First-principles data

r²SCAN run on InPd9Y2 (No. 123) finished: formation energy relative to the convex hull = 9 meV per atom, cohesive energy per atom = 4.71 eV/atom, D(EF) = 0.43 per eV per atom, bare linear specific-heat coefficient γb = 12.1 mJ/(mol K²), ρ_calc = 10.31 g/cm3
r²SCAN run on UCr6P4 (P-6m2) finished: formation energy relative to the convex hull = 23 meV per atom, cohesive energy per atom = 4.18 eV/atom, D(EF) = 0.40 per eV per atom, bare linear specific-heat coefficient γb = 10.4 mJ/(mol K²), ρ_calc = 7.31 g/cm3, SOC-corrected formation energy = -0.556 eV/atom
r²SCAN run on MnAu14Al (P4/mmm) finished: formation energy relative to the convex hull = 22 meV per atom, cohesive energy per atom = 3.53 eV/atom, D(EF) = 0.31 per eV per atom, bare linear specific-heat coefficient γb = 11.7 mJ/(mol K²), ρ_calc = 17.12 g/cm3, SOC-corrected formation energy = -0.112 eV/atom
r²SCAN run on B7RhSc3 (No. 63) finished: formation energy relative to the convex hull = 54 meV per atom, cohesive energy per atom = 6.32 eV/atom, D(EF) = 0.27 per eV per atom, bare linear specific-heat coefficient γb = 6.9 mJ/(mol K²), ρ_calc = 4.66 g/cm3
r²SCAN run on AgAu5Sn6 (No. 12) finished: formation energy relative to the convex hull = 81 meV per atom, cohesive energy per atom = 3.33 eV/atom, D(EF) = 0.38 per eV per atom, bare linear specific-heat coefficient γb = 10.7 mJ/(mol K²), ρ_calc = 11.05 g/cm3, SOC-corrected formation energy = -0.031 eV/atom
r²SCAN run on Ag2Ba2Sr (No. 127) finished: formation energy relative to the convex hull = 7 meV per atom, cohesive energy per atom = 2.54 eV/atom, D(EF) = 0.64 per eV per atom, bare linear specific-heat coefficient γb = 7.55 mJ/(mol K²), ρ_calc = 4.98 g/cm3
r²SCAN run on LaSi8Y9 (No. 4) finished: formation energy relative to the convex hull = 11 meV per atom, cohesive energy per atom = 5.19 eV/atom, D(EF) = 0.69 per eV per atom, bare linear specific-heat coefficient γb = 29.2 mJ/(mol K²), ρ_calc = 4.51 g/cm3
r2SCAN+rVV10 run on Nb2SnTe4 (No. 14) finished: formation energy relative to the convex hull = 0.0 meV per atom, cohesive energy per atom = 4.38 eV/atom, D(EF) = 0.03 per eV per atom, bare linear specific-heat coefficient γb = 0.49 mJ/(mol K²), ρ_calc = 6.89 g/cm3, SOC-corrected formation energy = -0.511 eV/atom
r²SCAN run on AuCoZr2 (No. 38) finished: formation energy relative to the convex hull = 66 meV per atom, cohesive energy per atom = 5.27 eV/atom, D(EF) = 0.40 per eV per atom, bare linear specific-heat coefficient γb = 3.76 mJ/(mol K²), ρ_calc = 9.80 g/cm3, SOC-corrected formation energy = -0.426 eV/atom
r²SCAN run on AgAuMg3 (No. 12) finished: formation energy relative to the convex hull = 45 meV per atom, cohesive energy per atom = 2.63 eV/atom, D(EF) = 0.29 per eV per atom, bare linear specific-heat coefficient γb = 3.35 mJ/(mol K²), ρ_calc = 6.75 g/cm3, SOC-corrected formation energy = -0.353 eV/atom
r2SCAN+rVV10 run on CuPdSr2 (No. 160) finished: formation energy relative to the convex hull = 22 meV per atom, cohesive energy per atom = 3.43 eV/atom, D(EF) = 0.66 per eV per atom, bare linear specific-heat coefficient γb = 6.24 mJ/(mol K²), ρ_calc = 4.53 g/cm3
r²SCAN run on Ni5Si (No. 189) finished: formation energy relative to the convex hull = 49 meV per atom, cohesive energy per atom = 4.90 eV/atom, D(EF) = 0.95 per eV per atom, bare linear specific-heat coefficient γb = 13.44 mJ/(mol K²), ρ_calc = 8.55 g/cm3
r²SCAN run on Ca3Ga4Ge6 (No. 12) finished: formation energy relative to the convex hull = 1 meV per atom, cohesive energy per atom = 3.60 eV/atom, D(EF) = 0.08 per eV per atom, bare linear specific-heat coefficient γb = 2.5 mJ/(mol K²), ρ_calc = 5.01 g/cm3
r²SCAN run on PSc5Se4 (No. 87) finished: formation energy relative to the convex hull = 13 meV per atom, cohesive energy per atom = 5.20 eV/atom, D(EF) = 0.51 per eV per atom, bare linear specific-heat coefficient γb = 12.1 mJ/(mol K²), ρ_calc = 4.71 g/cm3
r²SCAN run on Cu3F12KLi4 (No. 204) finished: formation energy relative to the convex hull = 28 meV per atom, cohesive energy per atom = 3.94 eV/atom, D(EF) = 0.76 per eV per atom, bare linear specific-heat coefficient γb = 36.0 mJ/(mol K²), ρ_calc = 3.90 g/cm3
r²SCAN run on As3HfY2 (No. 164) finished: formation energy relative to the convex hull = 11 meV per atom, cohesive energy per atom = 5.45 eV/atom, D(EF) = 0.25 per eV per atom, bare linear specific-heat coefficient γb = 3.54 mJ/(mol K²), ρ_calc = 7.08 g/cm3, SOC-corrected formation energy = -1.583 eV/atom